Calculated properties

| Crystal | Symmetry | Functional | Result |
|---|---|---|---|
| Cu3Ir2Pt | P-6m2, No. 187 | HSE06 | cell volume (Z = 1) 80.45 Å³; volume per atom 13.41 Å³ |
| AgNi2V | P4/mmm, No. 123 | r2SCAN+rVV10 | unit-cell volume (4 atoms) 50.40 Å³; volume per atom 12.60 Å³ |
| V4InAlC2 | P-6m2 | r2SCAN | unit-cell volume 100.4 Å³; number of formula units Z 1 |
| Cu2PdSi | Fmmm, No. 69 | PBEsol | cell volume (16 atoms) 198.1 Å³; volume per atom 12.38 Å³ |
| ScSb5Se6Te3 | Cm, No. 8 | HSE06+D3 | volume of the conventional unit cell 849.0 Å³; number of atoms in the cell 30 |
| Ruddlesden-Popper Ba2PbO4 | I4/mmm | vdW-DF-C09 | volume of the conventional unit cell 250.6 Å³; number of formula units Z 2 |
| Ga5Zn2La5 | C2/m, No. 12 | r2SCAN | unit cell volume (24 atoms) 612.5 Å³ |
| MoMgN2 | R3m, No. 160 | r2SCAN | volume of the unit cell (hexagonal axes) 116.9 Å³; number of atoms in the cell 12 |
| Pt8Co | I4/mmm, No. 139 | r2SCAN | cell volume (Z = 2) 269.0 Å³ |
| Ba2Ge3Te | P2_1/m, No. 11 | PBEsol | volume of the conventional unit cell (12 atoms) 433.1 Å³; volume per atom 36.09 Å³ |
| AuSrSi3 | I4mm, No. 107 | r2SCAN | volume of the conventional unit cell (10 atoms) 193.9 Å³ |
| MgS2 | Pa-3, No. 205 | PET-OMAD-S (machine-learned potential) | unit cell volume 223.2 Å³; number of formula units Z 4; volume per atom 18.60 Å³ |
| Cu6PtPd | Fm-3m, No. 225 | PET-OMat-S (machine-learned potential) | unit cell volume (Z = 4) 409.6 Å³ |
| AuSr3Si3 | C2/m, No. 12 | revTPSS | unit-cell volume 734.7 Å³; number of formula units Z 4 |
| Cm3TaO7 | Cmcm, No. 63 | r2SCAN+rVV10 | volume of the unit cell 621.7 Å³; number of atoms in the cell 44 |
| VRb3Br3Cl2 | P6_3/mcm, No. 193 | r2SCAN+U | conventional cell volume 556.0 Å³; number of formula units Z 2 |
| CdInAgSiSe4 | I-4, No. 82 | HSE06 | volume of the conventional unit cell (16 atoms) 463.2 Å³ |
| Al3Ni2W3 | P-62m, No. 189 | SevenNet-0 (machine-learned potential) | unit cell volume (Z = 1) 115.8 Å³ |
| Ni2RhPt | I-4m2 | r2SCAN | unit-cell volume (Z = 2) 102.2 Å³; volume per atom 12.78 Å³ |
| CsCl-type AlNi | - | PBE | cell volume V (Z = 1) 24.20 Å³ |
| SrGaAlTe4 | P4/nbm | PET-OMat-S+D3(BJ) (machine-learned potential) | cell volume 444.7 Å³; number of atoms in the cell 14; volume per atom 31.76 Å³ |
| Pt3Nb | P2_1/m, No. 11 | OFR2 | cell volume 247.5 Å³; number of formula units Z 4 |
| Sb2TeSe2 | C2/m | rev-vdW-DF2 | conventional cell volume 581.1 Å³; number of atoms in the cell 20 |
| SnSTe | F-43m, No. 216 | PW91 | volume of the conventional unit cell (48 atoms) 1427 Å³ |